Simulation summary

* K4HgAs2 in R-3m: HSE06 hybrid DFT net magnetic moment 0.00 μB per formula unit
* GdPtZn2 in I4/mmm: r2SCAN meta-GGA total spin moment 0.00 μB/formula unit
* NiTe5 in Cmmm: r2SCAN+rVV10 magnetic moment per formula unit 0.00 μB
* CdBePN3 in Cc: HSEsol net magnetic moment 0.00 μB per formula unit
* CoPt7 in Fm-3m: r2SCAN meta-GGA (remark: doubtful) magnetic moment 4.37 μB per formula unit
* MgGa2GeN4 in Pmn21: r2SCAN meta-GGA net moment per formula unit 0.00 μB
* Na2MnInF7 in Ima2: PBE+U magnetic moment per formula unit 0.00 μB
* Co2PdPtCu4 in P4mm: GGA-PBE (remark: another spin order may be lower) magnetic moment per formula unit 3.98 μB
* Al5Ge3 in Pmma: r2SCAN meta-GGA total spin moment per formula unit 0.00 μB
* Ba2Sr3P3H in P63cm: r2SCAN meta-GGA magnetic moment 0.00 μB per formula unit
* manganese(II) phosphide (Mn3P2) in P42/mcm: r2SCAN+rVV10 net moment per formula unit 0.00 μB
* TiV3W8 in P-4m2: r2SCAN meta-GGA (remark: another spin order may be lower) net magnetisation per formula unit 2.14 μB